1. TaV7 (space group I4/mmm): rev-vdW-DF2 near-Fermi-level density of states (DOS, window half-width ≈ 0.2 eV) 1.708 states/eV per atom
2. Ba2Sr2AsSbCl2 (space group P2/m, No. 10): HSE06 hybrid DFT lowest zone-center optical phonon frequency (negative if imaginary) -44.70 1/cm
3. Cs2SnP2Se6 (space group P21/c, No. 14): PBE+D3 formation enthalpy -0.60 eV atom⁻¹
4. Hf5MnRu4 (space group P4/mmm, No. 123): r2SCAN meta-GGA principal EFG component Vzz at the Mn site 1.24 ×10²¹ V/m², asymmetry parameter of the electric field gradient at Mn 0.00, absolute value of the nuclear quadrupole coupling constant of manganese 9.88 MHz, frequency of the uppermost Mn NQR line 2.97 MHz
5. Sr2Li2AsPO8 (space group Amm2, No. 38): r2SCAN+D3(BJ) mean high-frequency relative permittivity 2.705, long-wavelength refractive index n∞ averaged over polarisation directions 1.645
6. C2I2F4 (space group P21/c, No. 14): r2SCAN+rVV10 shifted to the HSE06 gap RI (long-wavelength limit) 1.83, ion-clamped dielectric constant 3.36, index of refraction at 589 nm 1.90, birefringence Δn at long wavelengths 0.336, Δn at 589 nm 0.401, Abbe's number 17
7. CaCuMgF6 (space group C2/c, No. 15): r2SCAN+U ⟨V_Bader⟩(Ca) 12.0 Å^3, ⟨V_Bader⟩(Cu) 8.7 Å^3, ⟨V_Bader⟩(Mg) 4.4 Å^3, ⟨V_Bader⟩(F) 14.8 Å^3
8. Ru3Os2ZnSi4 (space group P4/mmm, No. 123), (0 0 1) surface: r2SCAN meta-GGA (remark: on the Os side of (001), next to Os) r2SCAN E_act for N2_ads dissociation 0.98 eV, r²SCAN co-adsorption energy of adjacent N2 fragments -1.05 eV, transition-state energy ETS for dissociative adsorption of N2 (r²SCAN) -0.258 eV